Q: What does r2SCAN shifted to the HSE06 gap give for K<sub>2</sub>Nd(NO<sub>3</sub>)<sub>5</sub>·2H<sub>2</sub>O [Fdd2]?
A: The refractive index at long wavelengths is 1.59, the electronic permittivity is 2.53, the refractive index at 589 nm is 1.61, the birefringence at long wavelengths is 0.087, the birefringence at 589 nm is 0.093 and the Abbe number is 42.

Q: What does r2SCAN+rVV10 shifted to the HSE06 gap give for Cl<sub>8</sub>Ge<sub>2</sub>SnZn [P-1]?
A: The refractive index at long wavelengths is 2.06, the electronic permittivity is 4.22, the refractive index at 589 nm is 2.14, the birefringence at long wavelengths is 0.090, the birefringence at 589 nm is 0.099 and the Abbe number is 18.

Q: What does r2SCAN+U+rVV10 shifted to the HSE06 gap give for FFeI<sub>6</sub>Na<sub>4</sub> [F-43m]?
A: The refractive index at long wavelengths is 1.87, the electronic permittivity is 3.50, the refractive index at 589 nm is 2.26, the onset of direct absorption at 1 per μm is 2.08 eV, the theoretical onset above band gap is 0.30 eV and the onset of direct absorption at 10 per μm is 2.41 eV.

Task: estimate the r2SCAN+rVV10 shifted to the HSE06 gap result for KTl2CdCl5 [Immm].
Answer: refractive index at long wavelengths 1.87, electronic permittivity 3.48, refractive index at 589 nm 1.92, birefringence at long wavelengths 0.074, birefringence at 589 nm 0.084 and Abbe number 24

Task: estimate the r2SCAN+rVV10 shifted to the HSE06 gap result for PaRbS<sub>3</sub> [Pm-3m].
Answer: refractive index at long wavelengths 2.60, electronic permittivity 6.77, refractive index at 589 nm 3.63, onset of direct absorption at 1 per μm 2.13 eV, theoretical onset above band gap 0.00 eV and onset of direct absorption at 10 per μm 2.18 eV

Task: estimate the r2SCAN shifted to the HSE06 gap result for As<sub>2</sub>NaO<sub>8</sub>Ta [C2/m].
Answer: refractive index at long wavelengths 1.80, electronic permittivity 3.23, refractive index at 589 nm 1.83, birefringence at long wavelengths 0.038, birefringence at 589 nm 0.037 and Abbe number 34

Q: What does r2SCAN+rVV10 shifted to the HSE06 gap give for Cl<sub>4</sub>GdRb [P-1]?
A: The refractive index at long wavelengths is 1.70, the electronic permittivity is 2.89, the refractive index at 589 nm is 1.72, the birefringence at long wavelengths is 0.033, the birefringence at 589 nm is 0.035 and the Abbe number is 51.

Task: estimate the r2SCAN+rVV10 shifted to the HSE06 gap result for B<sub>2</sub>Se<sub>6</sub>Sr<sub>3</sub> [C2/c].
Answer: refractive index at long wavelengths 2.24, electronic permittivity 5.03, refractive index at 589 nm 2.35, birefringence at long wavelengths 0.235, birefringence at 589 nm 0.276 and onset of direct absorption at 1 per μm 3.52 eV

Task: estimate the r2SCAN shifted to the HSE06 gap result for As<sub>2</sub>BaO<sub>8</sub>Pu [C2/m].
Answer: refractive index at long wavelengths 1.74, electronic permittivity 3.04, refractive index at 589 nm 1.77, birefringence at long wavelengths 0.070, birefringence at 589 nm 0.075 and Abbe number 42

Q: What does r2SCAN+rVV10 shifted to the HSE06 gap give for Au2SeBr3 [P-1]?
A: The refractive index at long wavelengths is 3.65, the electronic permittivity is 13.3, the refractive index at 589 nm is 2.46, the birefringence at long wavelengths is 2.642, the birefringence at 589 nm is 0.618 and the onset of direct absorption at 1 per μm is 0.87 eV.

Task: estimate the r2SCAN+rVV10 shifted to the HSE06 gap result for Rb6H5Cl [C2/m].
Answer: refractive index at long wavelengths 1.60, electronic permittivity 2.54, refractive index at 589 nm 1.64, birefringence at long wavelengths 0.001, birefringence at 589 nm 0.001 and Abbe number 20

Task: estimate the r2SCAN+rVV10 shifted to the HSE06 gap result for Cl<sub>5</sub>Sb [P6<sub>3</sub>/mmc].
Answer: refractive index at long wavelengths 1.80, electronic permittivity 3.23, refractive index at 589 nm 1.85, birefringence at long wavelengths 0.059, birefringence at 589 nm 0.071 and Abbe number 20

Task: estimate the r2SCAN+U shifted to the HSE06 gap result for Ni6OF11 [Amm2].
Answer: refractive index at long wavelengths 1.62, electronic permittivity 2.63, refractive index at 589 nm 1.66, birefringence at long wavelengths 0.090, birefringence at 589 nm 0.134 and Abbe number 15

Q: What does r2SCAN shifted to the HSE06 gap give for YAg2ScSe4 [P2/m]?
A: The refractive index at long wavelengths is 2.78, the electronic permittivity is 7.74, the refractive index at 589 nm is 3.08, the birefringence at long wavelengths is 0.113, the birefringence at 589 nm is 0.201 and the onset of direct absorption at 1 per μm is 2.66 eV.

Q: What does r2SCAN shifted to the HSE06 gap give for Cs3Al2F9 [P63/mmc]?
A: The refractive index at long wavelengths is 1.46, the electronic permittivity is 2.12, the refractive index at 589 nm is 1.46, the birefringence at long wavelengths is 0.005, the birefringence at 589 nm is 0.005 and the Abbe number is 100.

Task: estimate the r2SCAN+rVV10 shifted to the HSE06 gap result for AgBeCl<sub>4</sub>Cs [P2<sub>1</sub>/m].
Answer: refractive index at long wavelengths 1.75, electronic permittivity 3.06, refractive index at 589 nm 1.77, birefringence at long wavelengths 0.028, birefringence at 589 nm 0.030 and Abbe number 47